crystal  symmetry  system  functional  remark  result
ThCr2Si2-type SrPd2Sb2  I4/mmm  -  r2SCAN, with independent particles  -  k (film, λ = 365 nm) 1.89; film refractive index at 365 nm 1.91
In$_4$Sn$_4$Bi$_3$Sb  P-43m, no. 215  at a pressure of 0.5 GPa  DFT-HSE06  -  calculated band gap E$_g$ 0.0 eV
RbLaI$_4$  C2/c, no. 15  -  r2SCAN+rVV10  -  occupied I 5p band centre relative to the VBM -1.01 eV
Ag$_2$PdF$_5$  Immm, no. 71  -  DFT-HSE06  -  largest magnitude of the magnetisation integrated over one Pd-centred atomic sphere 0.56 μ_B
Ca$_5$Si$_2$N$_6$  C2/m, no. 12  vacancy on the nitrogen sublattice ($\mathrm{V_{N}}$), 4i, frac. coords. 0.36 0 0.07, growth conditions minimizing the defect's E$_{form}$  r2SCAN with HSE06 band edges  further charges may be stable  formation energy at the VBM for charge state +3 -2.57 eV; formation energy at the VBM for charge state +2 -2.05 eV; formation energy at the VBM for charge state +1 -1.18 eV; formation energy at the VBM for charge state 0 1.34 eV; formation energy at the VBM for charge state -1 3.80 eV
2H-WSe2  P63/mmc  Mo on W's site next to interstitial H  DFT-r2SCAN  -  E(+1/0) - E$_{VBM}$ 0.81 eV
Hf$_3$Rh$_2$In$_3$  P-62m, no. 189  -  DFT-r2SCAN  -  formation energy -0.6 eV/atom
PbC$_{12}$N$_4$H$_{10}$Br$_2$  P-1, no. 2  nitrogen-site oxygen ($\mathrm{O_{N}}$), crystallographic site 2i, (x, y, z) = (0.49, 0.56, 0.47)  r2SCAN+rVV10 with HSE06 band edges  further charges may be stable  zero-phonon line for electron capture in charge state +1 1.69 eV; classical electron capture barrier for charge state +1 0.03 eV
ScAl2B28  P1  -  r2SCAN shifted to the HSE06 gap  -  refractive index (589 nm, 51° from c) 2.96; refractive index (589 nm, 39° from c) 3.33; index of refraction at 12° to the a-axis for a wavelength of 589 nm 3.43
Sc$_2$IrCuGa$_4$  Amm2, no. 38  -  DFT-r2SCAN  -  density of states at the Fermi energy 0.36 per eV per atom
La$_3$SbSe$_6$(111) surface  Cmc2$_1$, no. 36  La termination above Se and, on the other side, Sb termination above 2 Se  r2SCAN+rVV10  -  average surface energy 0.48 J m-2; isotropic part of the mean tensile surface stress 0.4 N/m
Gd2CdS4  Fd-3m  -  r2SCAN+rVV10 shifted to the HSE06 gap  -  α$_{direct}$ at λ = 589 nm 0.66 per μm; ideal solar conversion efficiency of a 0.5 micron thick PV cell without phonon-assisted absorption 13.5 %
non-crystalline 48.6HfO$_2$-35.8TiO$_2$-15.6Ta$_2$O$_5$ (mol%)  -  -  r2SCAN+rVV10  a learned potential made the glass  minimum thermal conductivity κ$_{min}$ at 300 K from the Cahill model 0.94 W/(m K); high-temperature minimum thermal conductivity (Cahill model) 1.0 W/(m K); v$_L$ 4.93 km/s; shear-wave velocity V$_S$ 2.54 km/s
MnW(PO$_4$)$_2$  P2$_1$/m, no. 11  transition: Néel  HSE06 fit to orders  -  mean-field Néel temperature T_N from HSE06 energy mapping 76 K; Weiss temperature θ from exchange constants fitted to HSE06 spin-configuration energies -64 K; HSE06 spin-wave bandwidth from exchange constants fitted to magnetic orderings 22 meV; magnon speed from a fit to HSE06 energies of magnetic configurations 2.5 km/s
TlSn$_2$MoF$_8$  P-1, no. 2  -  r2SCAN+U  -  energy above the convex hull 27 meV per atom; crystallographic density D$_x$ 5.60 g/cm3; DFT+SOC formation energy -2.428 eV/atom
copper zinc silicon sulfide  Pmn2$_1$, no. 31  silicon-site phosphorus ($\mathrm{P_{Si}}$), defect formation energy minimized over growth conditions  r2SCAN with HSE06 band edges  -  formation energy at the VBM for charge state +1 0.08 eV; formation energy at the VBM for charge state 0 1.57 eV; formation energy at the VBM for charge state -1 3.27 eV
AgPtAsS2  Cmc21  -  DFT-r2SCAN  -  ε(0) 19
C$_{14}$H$_{26}$NiO$_6$  P-1, no. 2  -  r2SCAN+rVV10  -  energy above the convex hull 116 meV per atom; cohesive energy 4.45 eV/atom; crystallographic density D$_x$ 1.53 g/cm3
copper aluminum telluride  I-42d, no. 122  biaxially strained by -2.4% in the (001) plane, cell otherwise fixed  PBEsol+D3  without LO-TO splitting  ω$_{max}$(Γ) 356 cm⁻¹
HgCd3Te4  I-42m  -  DFT-r2SCAN  -  ε$_∞$ (r2SCAN) 8.69
BiInSe3  Cmc21  -  r2SCAN and r2SCAN+rVV10  -  ε(0) 24
tungsten telluride  R3m, no. 160  -  r2SCAN+rVV10  -  rms vibrational amplitude of tungsten in the c direction at 298 K 0.083 Å; √⟨u_⊥c²⟩ of W at 298 K 0.076 Å; rms vibrational amplitude of tellurium in the c direction at 298 K 0.090 Å; √⟨u_⊥c²⟩ of Te at 298 K 0.079 Å
P$_2$Se$_2$O$_9$  Cc, no. 9  -  DFT-r2SCAN  -  elastic constant C$_{44}$ 41.8 GPa; elastic constant C$_{55}$ 36.4 GPa; elastic constant C$_{66}$ 54.9 GPa; elastic constant C$_{15}$ -11.5 GPa; elastic constant C$_{25}$ 2.9 GPa; elastic constant C$_{35}$ 0.1 GPa
GeSi$_{35}$C$_{36}$  P3m1, no. 156  -  DFT-HSE06  -  calculated band gap E$_g$ 3.1 eV